Calculated properties

LiRhSe2 (R-3m) by DFT-r2SCAN -> crystal density 6.04 g/cm³, E_hull (compound itself excluded from the hull) 57 meV atom⁻¹, cohesive energy E_c 3.83 eV/atom
Sc2SeN (P4/mmm) by DFT-PBE (remark: doubtful: the cell and its end members may not have kept one structure) -> ΔH_mix relative to ScSe (Fm-3m) and ScN (Fm-3m) 505.2 meV atom⁻¹
TiCu2Al (Fm-3m), P = 16 GPa by DFT-PBEsol -> density of states within about 0.2 eV of the Fermi energy 0.398 states/eV per atom, mean Fermi speed 5.142 10⁵ m/s, isotropic shear modulus μ (Hill approximation) 83.08 GPa, aggregate Young's modulus Y (VRH) 220.8 GPa, elastic stiffness c11 263.5 GPa, elastic stiffness c12 190.6 GPa
CuNbS2 (Pnma) by DFT-r2SCAN -> crystal density 5.52 g/cm³, E_hull (compound itself excluded from the hull) 67 meV atom⁻¹, cohesive energy E_c 5.00 eV/atom
PtInAl (P4/nmm) by DFT-r2SCAN -> solar absorptivity of a planar surface 23 %, −ε_1/ε_2 at 633 nm 2.64, R(633 nm) 84 %, light transmittance τ_v of a layer of thickness 10 nm under daylight illumination 52 %, ΔR between polarizations at 633 nm 4 points, ratio of the second-largest to the largest principal plasma energy 1
CuGaGe2P4 (I-4), temperature: 300 by Boltzmann equation in PET-MAD, on a structure that the potential relaxed and DFT didn't -> mean phonon thermal conductivity κ_ph at 300 K from the Peierls-Boltzmann equation with a learned interatomic potential 34.20 W/m-K, phonon thermal conductivity in the direction of highest conductivity at 300 K from Boltzmann transport calculations with an ML potential 34.39 W/m-K, lowest directional lattice thermal conductivity at 300 K from the Boltzmann transport equation with a machine-learning interatomic potential 33.83 W/m-K, κ_L anisotropy (max/min) at 300 K from the phonon BTE with an ML potential 1.02, directionally averaged lattice thermal conductivity κ_L of the isotopically pure crystal at 300 K from the phonon BTE with an ML potential 36.10 W/m-K, average phonon linewidth as a percentage of frequency at 300 K from a BTE calculation with a machine learning potential (MLP) 0.9 %
rock salt lithium fluoride, P = 6 GPa by DFT-PBEsol -> electron effective mass 0.95 m_e
CsIn(SeO3)2 (R-3m) by r2SCAN+rVV10 -> ΔH_f -1.43 eV/atom